orthorhombic antiperovskite Sr3SiO by r²SCAN+rVV10 -> one-dimensional r.m.s. amplitude of vibration of strontium atoms at 298 K 0.110 Å, one-dimensional r.m.s. amplitude of vibration of silicon atoms at 298 K 0.108 Å, one-dimensional r.m.s. amplitude of vibration of oxygen atoms at 298 K 0.090 Å
ordered ZnSe0.5S0.5 (1 1 2) surface (P-4m2, #115), terminated by Zn2SeS over Zn2SeS, from the bulk band edges by HSE06 -> surface ionisation energy 6.47 eV
Mg3NbPd12 (P4/mmm) by r2SCAN -> principal component of the electric field gradient at the niobium site -0.33 ×10²¹ V/m², ηQ(Nb) 0.00, absolute value of eQV_zz/h at the niobium nucleus 2.58 MHz, frequency of the uppermost Nb NQR line 0.431 MHz
Ta(NH3)3F5 (P21/c, #14) by r²SCAN+rVV10 -> ΔE(VB1–VB2) 0.00 eV